Simulation summary

r2SCAN+rVV10 predicts that AmAtF (space group P4/nmm) has a unit cell volume of 164.5 Å³ and a number of formula units Z of 2.
HSE06+D3 predicts that zinc blende GaP has a unit cell volume (8 atoms) of 157.9 Å³ and a volume per atom of 19.74 Å³.
PET-OMAD-S (machine-learned potential) gives CaHg2 (space group C2/m) a unit cell volume of 290.5 Å³ and a number of formula units Z of 4.
r²SCAN gives GdLaON (space group P2/m) a unit cell volume (8 atoms) of 130.1 Å³.
r2SCAN+rVV10 predicts that GeTa10Mo6Se31 (space group R3m) has a unit cell volume (hexagonal axes) of 3119 Å³ and a number of atoms in the cell of 144.
r²SCAN gives FeRh3 (space group I4/mmm) a unit cell volume of 107.7 Å³ and a number of atoms in the cell of 8.
r²SCAN predicts that Na3MnAs2 (space group Ibam) has a unit cell volume of 573.4 Å³ and a number of atoms in the cell of 24.
PBE predicts that CaMgF4 (space group P4/mmm) has a unit cell volume of 73.07 Å³ and a number of formula units Z of 1.